compound & space group & observed & functional & calculated least direct gap [eV] & density [g/cm³] & energy above competing phases [meV/atom] \\
\hline
La2Hf2O7 & Cmc21 & La2Hf2O7 (pyrochlore, Fd-3m): density 7.84 g/cm³ & HSE06 hybrid DFT & 5.71 & 7.70 & 67 \\